Crystal & Symmetry & System & Method & Remark & Result \\
\hline
MgGa2O4 & P4122 & Mg on Ga's site, site 4b at 0.5 0.24 0 & DD-RSH-CAM & further charges may be stable & transition level above valence band (+1/-1) 2.00 eV; transition level below conduction band (+1/-1) 4.36 eV \\
Sr2ZnP2 & Cmc21, No. 36 & La dopant on a Sr site (La_Sr), 4a site at (0, 0.03, 0) & r2SCAN+rVV10 with HSE06 band edges & - & transition level above valence band (+1/0) 1.52 eV; transition level below conduction band (+1/0) 0.02 eV \\
Ag2HgSiTe3Se & Cm, No. 8 & Te monovacancy (V_Te), 2a site at (0.32, 0, 0.79) & r2SCAN+rVV10 with HSE06 band edges & further charges may be stable & transition level above valence band (+2/0) 0.23 eV; transition level below conduction band (+2/0) 0.70 eV \\
β-gallium oxide & - & N–Li defect pair (N_O–Li_Ga) & DFT (r2SCAN) & Li_Ga–N_O(+5) has rearranged away from the named sites; the host may rearrange around Li_Ga–N_O(+5); Li_Ga–N_O(+5) may not be converged & transition level above valence band (+5/+3) -0.17 eV \\
Ca4TiN4 & P-1, No. 2 & Al dopant on a Ti site (Al_Ti) & r2SCAN with HSE06 band edges & - & transition level above valence band (0/-1) 0.68 eV; transition level below conduction band (0/-1) 1.80 eV \\
NbSbO4 & Pna21 & interstitial Sb & r2SCAN with HSE06 band edges & further charges may be stable & transition level above valence band (+5/+3) 1.40 eV; transition level below conduction band (+5/+3) 2.33 eV; transition level above valence band (+3/+1) 2.99 eV; transition level below conduction band (+3/+1) 0.74 eV \\
wurtzite AlN & P63mc & C on N's site next to Ti on Al's site & DFT (r2SCAN) & at or just beyond a band edge in HSE06 & transition level above valence band (-1/-2) 5.28 eV \\
ordered Sr0.5Ca0.5TiO3 & Pmc21, No. 26 & O monovacancy (V_O), Wyckoff 2b, (x, y, z) = (0.5, 0.32, 0.49) & r2SCAN with HSE06 band edges & further charges may be stable & transition level above valence band (+2/+1) 3.87 eV; transition level below conduction band (+2/+1) 0.00 eV; transition level above valence band (+1/0) 3.88 eV; transition level below conduction band (+1/0) 0.00 eV \\
gallium arsenide & - & Sn–Ga defect pair (Sn_Ga–Ga_As) & hybrid DFT (HSE06) & Ga_As–Sn_Ga(+1) can rearrange into a lower defect; Ga_As–Sn_Ga(0) can rearrange into a lower defect & transition level above valence band (+1/0) 0.13 eV; transition level below conduction band (+1/0) 1.21 eV \\
Au2(SeO3)2(SeO4) & Cmc21 & interstitial O & r2SCAN+rVV10 with HSE06 band edges & - & transition level above valence band (+1/0) 2.33 eV; transition level below conduction band (+1/0) 0.34 eV \\
monoclinic zirconia & - & Nb–C defect pair (Nb_Zr–C_O) & DFT (r2SCAN) & C_O–Nb_Zr(+7) may not be converged; the host may rearrange around C_O–Nb_Zr(+5); C_O–Nb_Zr(+5) may not be converged & transition level above valence band (+7/+5) 1.41 eV \\
chalcopyrite silver aluminum selenide & I-42d, No. 122 & Mg dopant on an Al site (Mg_Al) & r2SCAN with HSE06 band edges & - & transition level above valence band (0/-1) 0.18 eV; transition level below conduction band (0/-1) 2.13 eV \\
α-quartz silica & - & P–C defect pair (P_Si–C_O) & DFT (r2SCAN) & the host may rearrange around C_O–P_Si(+3); C_O–P_Si(+3) may not be converged & transition level above valence band (+3/+1) -0.01 eV \\
CaY2S4 & Pnma, No. 62 & Zr dopant on an Y site (Zr_Y), Wyckoff site 4c, atomic coordinates 0.35, 0.25, 0.3 & r2SCAN with HSE06 band edges & further charges may be stable & transition level above valence band (+1/0) 2.10 eV; transition level below conduction band (+1/0) 0.37 eV \\
Sr3AlAs3 & Cmce, No. 64 & interstitial H atom (H_i) & hybrid DFT (HSE06) & - & transition level above valence band (+1/-1) 1.09 eV; transition level below conduction band (+1/-1) 0.49 eV \\
NaCl-type barium telluride & - & Te monovacancy (V_Te) & hybrid DFT (HSE06) & further charges may be stable & transition level above valence band (+2/+1) 1.32 eV; transition level below conduction band (+2/+1) 0.99 eV; transition level above valence band (+1/0) 2.28 eV; transition level below conduction band (+1/0) 0.03 eV \\